First-principles data

- FePd3 (I4/mmm): DFT (r2SCAN) elastic constant (C11) 234 GPa, elastic constant (C12) 163 GPa, elastic constant (C13) 158 GPa, elastic constant (C33) 247 GPa, elastic constant (C44) 97.7 GPa, elastic constant (C66) 97.7 GPa
- RbMnRuAs2 (I-4m2): DFT (r2SCAN) electrons per atom (filled shells, Rb 4p) 6.0, band centre from the Fermi level (filled shells, Rb 4p) -12.21 eV, electrons per atom (filled shells, Mn 3d) 5.7, band centre from the Fermi level (filled shells, Mn 3d) -2.90 eV, electrons per atom (filled shells, Ru 4d) 7.4, band centre from the Fermi level (filled shells, Ru 4d) -2.69 eV
- Zn2V3O8 (P1): r2SCAN+U and HSE06 (remark: signs depend on the cell's orientation) piezoelectric stress coefficient (e11) -2.29 C/m², piezoelectric stress coefficient (e12) -0.59 C/m², piezoelectric stress coefficient (e13) -0.65 C/m², piezoelectric stress coefficient (e14) 0.19 C/m², piezoelectric stress coefficient (e15) 0.75 C/m², piezoelectric stress coefficient (e16) 0.21 C/m²
- NbOCl2Br (C2/m), at 2 GPa: PET-OMat-S+D3(BJ) (machine-learned potential) lowest optical phonon at the zone centre (negative if imaginary) -78.58 cm⁻¹
- MgNiZn3 (P1): DFT (r2SCAN) states at the Fermi level 0.28 per eV per atom
- YAl7N8 (Cm): DFT (r2SCAN) refractive indices for light polarised (at θ = 2° from z and φ = 0° from x) 2.142, refractive indices for light polarised (along b) 2.144, refractive indices for light polarised (at θ = 88° from z and φ = 180° from x) 2.165
- InTiNbO6 (P-31c): DFT (r2SCAN) nearest neighbours (Ti–O) 1.96 Å, nearest neighbours (Nb–O) 1.98 Å, nearest neighbours (In–O) 2.19 Å
- KSnVSe4 (Pm): r2SCAN+rVV10 hole mass (along b) 0.46 m_e, hole mass (along a) 1.1 m_e
- BaRuIrGe2 (I-4m2): DFT (r2SCAN) computed band gap 0.00 eV
- Pd8AuGe2 (C2/m), biaxial ε∥ = -1.5%, (001) plane: MACE-MPA-0 (machine-learned potential) volume 15.5 Å³ per atom
- Ce4CIBr4 (C2/m): r2SCAN+U net spin moment (with spin-orbit coupling) 1.59 μB per formula unit
- Ag2NiMnO4 (P2/m): r2SCAN+U magnetisation 0.00 T, lead of parallel spins over the best other order -24 meV per magnetic atom